PBE+D3(BJ) run on MgCuSe2 (space group P-6m2) finished: unit-cell volume = 272.2 Å³, number of formula units Z = 3, volume per atom = 22.68 Å³
DFT-PBEsol run on CdS (space group P3_121) finished: unit cell volume = 131.1 Å³, number of atoms in the cell = 6
LAK run on ZrTiCN (space group R3m) finished: cell volume V (hexagonal axes, Z = 3) = 137.8 Å³
SevenNet-l3i5 (machine-learned potential) run on HfGeO4 (space group P-4m2) finished: volume of the unit cell = 65.04 Å³, number of formula units Z = 1, volume per atom = 10.84 Å³
PET-OMat-S (machine-learned potential) run on In3Au (space group P6_3/mmc) finished: cell volume V (8 atoms) = 205.9 Å³
DFT-PBEsol run on CoCs2Se2 (space group Ibam) (remark: not the ground state) finished: volume of the unit cell (20 atoms) = 666.5 Å³
DFT-r2SCAN run on IrY2Si (space group Amm2) finished: volume of the conventional unit cell (Z = 2) = 175.9 Å³
DFT-PBEsol run on Ta2IrNiSi4 (space group Pm) finished: unit-cell volume = 113.9 Å³, number of formula units Z = 1
DFT-HSE06 run on BaTi4O9 (space group Pmmn) finished: unit cell volume (28 atoms) = 346.4 Å³
DFT-r2SCAN run on CrGa3Zn8O8N4 (space group P1) finished: cell volume V (Z = 1) = 281.0 Å³
DFT-r2SCAN run on CoNb4 (space group Ibam) finished: volume of the unit cell (Z = 4) = 335.6 Å³, volume per atom = 16.78 Å³
DFT-r2SCAN run on Hf2N2O (space group P2/c) finished: unit cell volume = 247.5 Å³, number of atoms in the cell = 20
r²SCAN+rVV10 run on C6H15NO4 (space group C2) finished: unit cell volume = 812.2 Å³, number of formula units Z = 4
mBEEF run on Bi2TmS4Br (space group P4/mmm) finished: volume of the conventional unit cell (8 atoms) = 212.7 Å³
PET-OMat-S (machine-learned potential) run on Sc4CS3 (space group I4/mmm) finished: cell volume V = 267.7 Å³, number of formula units Z = 2, volume per atom = 16.73 Å³
DFT-PBE run on Cd3Mg2STe4 (space group Cm) finished: volume of the conventional unit cell = 659.4 Å³, number of formula units Z = 2
DFT-PBE run on DyNi5Sn (space group P63/mmc) finished: cell volume V = 399.3 Å³, number of atoms in the cell = 28
DFT-r2SCAN run on InY3O6 (space group R-3) finished: volume of the conventional unit cell (hexagonal axes, 60 atoms) = 868.2 Å³
DFT-r2SCAN run on Re3B (space group Cmcm) finished: unit cell volume (Z = 4) = 197.6 Å³
DFT-PBEsol run on NbPt2Al3 (space group P4/mmm) finished: unit-cell volume = 89.97 Å³, number of atoms in the cell = 6
r²SCAN+rVV10 run on Sn2Na2S5 (space group C2/c) finished: cell volume (36 atoms) = 844.6 Å³
r²SCANh run on NaLi3SiS4 (space group Cc) finished: unit cell volume (Z = 4) = 707.4 Å³
MACE-MPA-0 (machine-learned potential) run on HfTiZr2O2 (space group Cm) finished: unit cell volume = 360.4 Å³, number of formula units Z = 4
SevenNet-l3i5 (machine-learned potential) run on Heusler Co2MnSi finished: cell volume V (16 atoms) = 178.7 Å³, volume per atom = 11.17 Å³
r²SCAN+rVV10 run on CdAs2O6 (space group P63/mcm) finished: unit cell volume (Z = 2) = 199.1 Å³, volume per atom = 11.06 Å³
DFT-r2SCAN run on NiLaBN (space group P4/nmm) finished: unit cell volume (8 atoms) = 103.8 Å³
DFT-HSE06 run on TiLi2K2S4 (space group C222) finished: conventional cell volume = 439.9 Å³, number of formula units Z = 2
rigid-ion Morse (force field) run on ZnMg2Ge2O7 (space group P-42_1m) finished: conventional cell volume = 354.1 Å³, number of atoms in the cell = 24
MACE-MPA-0 (machine-learned potential) run on CdAg4La5 (space group P4/mmm) finished: volume of the conventional unit cell (Z = 1) = 285.9 Å³
MACE-MPA-0+D3(BJ) (machine-learned potential) run on GaAl3Ca4As4O4 (space group Cm) finished: unit cell volume = 584.7 Å³, number of formula units Z = 2
DFT-r2SCAN run on AlZr6Te2 (space group P-62m) finished: unit cell volume = 199.2 Å³, number of atoms in the cell = 9
r²SCAN+D3(BJ) run on 3R-NbS2 finished: unit cell volume (hexagonal axes) = 175.0 Å³, number of atoms in the cell = 9, volume per atom = 19.44 Å³